At the r2SCAN+rVV10 level, the PtIn2(110)/Cu2SiS3(010) interface (remark: this method failed a lab check: work of separation) shows a work of separation of 0.94 J/m².

At the r2SCAN+rVV10 level, the interface between Na(110) and KBr(001) (remark: this method failed a lab check: a work of adhesion's change between two substrates) shows a work of separation of 0.150 J/m², a work of adhesion (at most twice the metal's surface energy) of 0.154 J/m² and a contact angle of 114 degrees.

According to r2SCAN+rVV10, C2/m TaAs2(20-1) on Fm-3m TaN(100) has a work of separation of 1.99 J/m², a shortest distance across of 2.56 Å and a contact potential of 1.99 eV.

At the r2SCAN+rVV10 level, Cmcm Sr2Ta2O7(010) on P63mc InN(11-20) shows a work of separation of 0.834 J/m², a shortest distance across of 2.29 Å and an interface dipole of -0.853 eV.

At the r2SCAN+rVV10 level, the hexagonal La(0001)/InGaO3(0001) interface (remark: this method failed a lab check: work of separation) shows a work of separation of 3.85 J/m².

At the r2SCAN+rVV10 level, the K2O(110)/YF3(010) interface shows a work of separation of 1.14 J/m², a shortest distance across of 2.10 Å and an interface dipole of -3.91 eV.

At the r2SCAN+rVV10 level, the ZnO(0001)A/MgAl2Se4(0001) interface shows a work of separation of 1.05 J/m², a shortest distance across of 1.77 Å and an interface dipole of 0.528 eV.

At the r2SCAN+rVV10 level, Pm-3m PrMg(110) on P213 RhSi(110) shows a work of separation of 2.80 J/m², a shortest distance across of 2.70 Å and a contact potential of -1.78 eV.

According to r2SCAN+rVV10, I4/mmm K2MgH4(001) on P-4m2 InGaAs2(100) [zincblende (110)] has a work of separation of 0.491 J/m², a shortest distance across of 1.84 Å and an interface dipole of -3.05 eV.

According to r2SCAN+rVV10, the interface between Os(0001) and Si-terminated La2SiO5(010) (remark: this method failed a lab check: a work of adhesion's change between two substrates) has a work of separation of 1.14 J/m², a work of adhesion (at most twice the metal's surface energy) of 1.14 J/m² and a contact angle of 134 degrees.

At the r2SCAN+rVV10 level, P-6m2 WN(10-10) on P63/mmc Ho(10-10), fit 2 shows a work of separation of 3.87 J/m², a shortest distance across of 2.13 Å and a contact potential of 1.76 eV.

At the r2SCAN+rVV10 level, the Cu2ZnSnSe4(100)/Ga2AsP(100) [zincblende (110)] interface shows a work of separation of 0.731 J/m², a shortest distance across of 2.23 Å and an interface dipole of -0.0904 eV.